crystal	symmetry	theory	result
C3 Li1 N3 O3 Sr1	C2/c	DFT (r2SCAN)	energy above the hull (EAH) 0.0 meV per atom; cohesive energy Ec 5.77 eV/atom; ρ_calc 3.05 g/cm³
Ag2CoI4	I-42m	r2SCAN+U+rVV10	⟨μ_spin(Co)⟩ including induced moments 3 μ_B
HgGa2I2	R-3m	r2SCAN+rVV10	electron effective mass m* 0.42 m0
V	Pm-3n	DFT (r2SCAN)	electronic DOS in a window of about ±0.2 eV centered on the Fermi energy 1.147 states/eV per atom